Computed values

| Formula | Space group | Theory | Result |
|---|---|---|---|
| LiMg4Ru2H13 | P63/mmc | r2SCAN shifted to the HSE06 gap | photon energy at which the direct absorption coefficient reaches 1 μm⁻¹ 4.94 eV; calculated absorption onset relative to the band gap 0.41 eV; photon energy at which the direct absorption coefficient reaches 10 μm⁻¹ 5.57 eV; α at 589 nm (direct transitions only) 0.00 per μm; maximum theoretical PV efficiency for a 0.5-micrometer-thick absorber (direct absorption only) 0.0 % |
| Cl6 Cu1 Ra2 | P21/c | r2SCAN+rVV10 shifted to the HSE06 gap | photon energy at which the direct absorption coefficient reaches 1 μm⁻¹ 3.07 eV; calculated absorption onset relative to the band gap 0.16 eV; photon energy at which the direct absorption coefficient reaches 10 μm⁻¹ 3.13 eV; α at 589 nm (direct transitions only) 0.00 per μm; maximum theoretical PV efficiency for a 0.5-micrometer-thick absorber (direct absorption only) 1.8 % |
| Ba1 Mg1 Mn1 S3 | Cmcm | r2SCAN shifted to the HSE06 gap | photon energy at which the direct absorption coefficient reaches 1 μm⁻¹ 3.44 eV; calculated absorption onset relative to the band gap 0.57 eV; photon energy at which the direct absorption coefficient reaches 10 μm⁻¹ 3.83 eV; α at 589 nm (direct transitions only) 0.00 per μm; maximum theoretical PV efficiency for a 0.5-micrometer-thick absorber (direct absorption only) 1.5 % |
| K4 O10 P2 U1 | P42/nmc | r2SCAN shifted to the HSE06 gap | photon energy at which the direct absorption coefficient reaches 1 μm⁻¹ 4.36 eV; calculated absorption onset relative to the band gap 0.22 eV; photon energy at which the direct absorption coefficient reaches 10 μm⁻¹ 4.74 eV; α at 589 nm (direct transitions only) 0.00 per μm; maximum theoretical PV efficiency for a 0.5-micrometer-thick absorber (direct absorption only) 0.0 % |
| AuC3NH5Cl | P21/m | r2SCAN+rVV10 shifted to the HSE06 gap | photon energy at which the direct absorption coefficient reaches 1 μm⁻¹ 4.57 eV; calculated absorption onset relative to the band gap 0.20 eV; photon energy at which the direct absorption coefficient reaches 10 μm⁻¹ 4.57 eV; α at 589 nm (direct transitions only) 0.00 per μm; maximum theoretical PV efficiency for a 0.5-micrometer-thick absorber (direct absorption only) 0.0 % |
| C2H6ClNO4S2 | P21/c | r2SCAN+rVV10 shifted to the HSE06 gap | photon energy at which the direct absorption coefficient reaches 1 μm⁻¹ 5.47 eV; calculated absorption onset relative to the band gap 0.05 eV; photon energy at which the direct absorption coefficient reaches 10 μm⁻¹ 6.98 eV; α at 589 nm (direct transitions only) 0.00 per μm; maximum theoretical PV efficiency for a 0.5-micrometer-thick absorber (direct absorption only) 0.0 % |
| B1 Rb1 S3 | P21/c | r2SCAN shifted to the HSE06 gap | photon energy at which the direct absorption coefficient reaches 1 μm⁻¹ 3.72 eV; calculated absorption onset relative to the band gap 0.25 eV; α at 589 nm (direct transitions only) 0.00 per μm |
| C22H15Cl2O6P | P1 | r2SCAN+rVV10 shifted to the HSE06 gap | photon energy at which the direct absorption coefficient reaches 1 μm⁻¹ 4.63 eV; calculated absorption onset relative to the band gap 0.02 eV; photon energy at which the direct absorption coefficient reaches 10 μm⁻¹ 4.72 eV; α at 589 nm (direct transitions only) 0.00 per μm; maximum theoretical PV efficiency for a 0.5-micrometer-thick absorber (direct absorption only) 0.0 % |
| C1 I1 Sr1 | C2/m | r2SCAN+rVV10 shifted to the HSE06 gap | photon energy at which the direct absorption coefficient reaches 1 μm⁻¹ 4.05 eV; calculated absorption onset relative to the band gap 0.33 eV; photon energy at which the direct absorption coefficient reaches 10 μm⁻¹ 4.27 eV; α at 589 nm (direct transitions only) 0.00 per μm; maximum theoretical PV efficiency for a 0.5-micrometer-thick absorber (direct absorption only) 0.0 % |
| CsTl4Br5 | Immm | r2SCAN+rVV10 shifted to the HSE06 gap | photon energy at which the direct absorption coefficient reaches 1 μm⁻¹ 3.32 eV; calculated absorption onset relative to the band gap 0.09 eV; photon energy at which the direct absorption coefficient reaches 10 μm⁻¹ 3.96 eV; α at 589 nm (direct transitions only) 0.00 per μm; maximum theoretical PV efficiency for a 0.5-micrometer-thick absorber (direct absorption only) 2.1 % |
| aluminum phosphate | C2 | r2SCAN shifted to the HSE06 gap | photon energy at which the direct absorption coefficient reaches 1 μm⁻¹ 8.97 eV; calculated absorption onset relative to the band gap 1.54 eV; photon energy at which the direct absorption coefficient reaches 10 μm⁻¹ 9.53 eV; α at 589 nm (direct transitions only) 0.00 per μm; maximum theoretical PV efficiency for a 0.5-micrometer-thick absorber (direct absorption only) 0.0 % |
| Rb2LiMnH6 | P-3m1 | r2SCAN shifted to the HSE06 gap | photon energy at which the direct absorption coefficient reaches 1 μm⁻¹ 2.96 eV; calculated absorption onset relative to the band gap 0.11 eV; photon energy at which the direct absorption coefficient reaches 10 μm⁻¹ 5.93 eV; α at 589 nm (direct transitions only) 0.00 per μm; maximum theoretical PV efficiency for a 0.5-micrometer-thick absorber (direct absorption only) 2.8 % |
| Zr2ON2 | P1 | r2SCAN shifted to the HSE06 gap | photon energy at which the direct absorption coefficient reaches 1 μm⁻¹ 3.25 eV; calculated absorption onset relative to the band gap 0.49 eV; photon energy at which the direct absorption coefficient reaches 10 μm⁻¹ 3.88 eV; α at 589 nm (direct transitions only) 0.00 per μm; maximum theoretical PV efficiency for a 0.5-micrometer-thick absorber (direct absorption only) 2.8 % |
| Cs1 O6 Se2 Tl3 | P-3 | r2SCAN shifted to the HSE06 gap | photon energy at which the direct absorption coefficient reaches 1 μm⁻¹ 4.11 eV; calculated absorption onset relative to the band gap 0.25 eV; photon energy at which the direct absorption coefficient reaches 10 μm⁻¹ 4.40 eV; α at 589 nm (direct transitions only) 0.00 per μm; maximum theoretical PV efficiency for a 0.5-micrometer-thick absorber (direct absorption only) 0.0 % |
| Fe7 H4 O24 P6 | P-1 | r2SCAN+U shifted to the HSE06 gap | photon energy at which the direct absorption coefficient reaches 1 μm⁻¹ 3.98 eV; calculated absorption onset relative to the band gap 0.39 eV; photon energy at which the direct absorption coefficient reaches 10 μm⁻¹ 6.45 eV; α at 589 nm (direct transitions only) 0.00 per μm; maximum theoretical PV efficiency for a 0.5-micrometer-thick absorber (direct absorption only) 0.1 % |
| As2 Co7 O12 | Imma | r2SCAN+U shifted to the HSE06 gap | photon energy at which the direct absorption coefficient reaches 1 μm⁻¹ 3.82 eV; calculated absorption onset relative to the band gap 0.88 eV; photon energy at which the direct absorption coefficient reaches 10 μm⁻¹ 4.34 eV; α at 589 nm (direct transitions only) 0.00 per μm; maximum theoretical PV efficiency for a 0.5-micrometer-thick absorber (direct absorption only) 0.8 % |
| C3H6NNaO4 | P21/c | r2SCAN+rVV10 shifted to the HSE06 gap | photon energy at which the direct absorption coefficient reaches 1 μm⁻¹ 5.00 eV; calculated absorption onset relative to the band gap 0.01 eV; photon energy at which the direct absorption coefficient reaches 10 μm⁻¹ 5.06 eV; α at 589 nm (direct transitions only) 0.00 per μm; maximum theoretical PV efficiency for a 0.5-micrometer-thick absorber (direct absorption only) 0.0 % |
| C3H14Cl5N | Cc | r2SCAN+rVV10 shifted to the HSE06 gap | photon energy at which the direct absorption coefficient reaches 1 μm⁻¹ 7.30 eV; calculated absorption onset relative to the band gap 0.06 eV; photon energy at which the direct absorption coefficient reaches 10 μm⁻¹ 7.63 eV; α at 589 nm (direct transitions only) 0.00 per μm; maximum theoretical PV efficiency for a 0.5-micrometer-thick absorber (direct absorption only) 0.0 % |
| F6 In1 Mo1 Pb1 | P-31c | r2SCAN+U shifted to the HSE06 gap | photon energy at which the direct absorption coefficient reaches 1 μm⁻¹ 3.21 eV; calculated absorption onset relative to the band gap 0.11 eV; photon energy at which the direct absorption coefficient reaches 10 μm⁻¹ 3.87 eV; α at 589 nm (direct transitions only) 0.00 per μm; maximum theoretical PV efficiency for a 0.5-micrometer-thick absorber (direct absorption only) 2.7 % |
| C15H22AlNO | P-1 | r2SCAN+rVV10 shifted to the HSE06 gap | photon energy at which the direct absorption coefficient reaches 1 μm⁻¹ 4.11 eV; calculated absorption onset relative to the band gap 0.03 eV; photon energy at which the direct absorption coefficient reaches 10 μm⁻¹ 4.17 eV; α at 589 nm (direct transitions only) 0.00 per μm; maximum theoretical PV efficiency for a 0.5-micrometer-thick absorber (direct absorption only) 0.0 % |